1. Pt8Mo2WCr [I4/mmm, tetragonal]: PBEsol+SOC (remark: another spin order may be lower) total magnetic moment 0.87 μB per formula unit
2. W4K3O12 [Im-3m, cubic]: r2SCAN total magnetic moment 0.00 μB per formula unit
3. BrF4·2HF [Pc, monoclinic]: r²SCAN+rVV10 total magnetic moment 0.00 μB per formula unit
4. Mg3K2Cs2F10 [I4/mmm, tetragonal]: r²SCAN+rVV10 total magnetic moment 0.00 μB per formula unit
5. chalcopyrite SnBeN2: r²SCAN+rVV10 total magnetic moment 0.00 μB per formula unit
6. Sn8O40S7Se [C2, monoclinic]: r²SCANh total magnetic moment 0.00 μB per formula unit
7. AuCa7Sr8O16 [P-1, triclinic]: r²SCAN0 total magnetic moment 0.00 μB per formula unit
8. Ni3(PO4)(P2O7) [P21/c]: r²SCAN+U total magnetic moment 0.00 μB per formula unit
9. TiMnBr6 [R-3, rhombohedral]: PBEsol (remark: another spin order may be lower) total magnetic moment 5.00 μB per formula unit
10. AlFe6AsN2 [I-42m, tetragonal]: PBEsol (remark: another spin order may be lower) total magnetic moment 4.07 μB per formula unit
11. Si2O3(OH)2 [C2]: r²SCAN+rVV10 total magnetic moment 0.00 μB per formula unit
12. hexagonal Pd2Si: r2SCAN total magnetic moment 0.00 μB per formula unit
13. VMn2Ga [Fm-3m]: BEEF-vdW (remark: doubtful) total magnetic moment 4.02 μB per formula unit
14. Na3Mg6Al(PO4)6 [R-3c]: r2SCAN total magnetic moment 0.00 μB per formula unit
15. NpAg3I8 [R-3m, rhombohedral]: r²SCAN+rVV10 total magnetic moment 2.01 μB per formula unit
16. MnLiAs [P4/nmm, tetragonal]: PBEsol (remark: not the ground state) total magnetic moment 1.56 μB per formula unit
17. NaAlSi2O6 [P2]: r2SCAN total magnetic moment 0.00 μB per formula unit
18. ZnTlBr3 [P212121, orthorhombic]: r²SCAN+rVV10 total magnetic moment 0.00 μB per formula unit
19. BiLaBa2O6 [P21/c, monoclinic]: PBE total magnetic moment 0.00 μB per formula unit
20. Mg14FeSn [P-6m2]: r2SCAN total magnetic moment 2.76 μB per formula unit
21. CoLi2Cl4 [Cmmm, orthorhombic]: LDA+U (remark: other calculations of this phase find no net moment) total magnetic moment 3.00 μB per formula unit
22. FeCo6Al5 [Cmmm]: r2SCAN total magnetic moment 0.00 μB per formula unit
23. FePd3Co3Al [P-4m2]: PBE (remark: another spin order may be lower) total magnetic moment 8.20 μB per formula unit
24. FeGdC2 [Amm2, orthorhombic]: r²SCAN+rVV10 total magnetic moment 0.00 μB per formula unit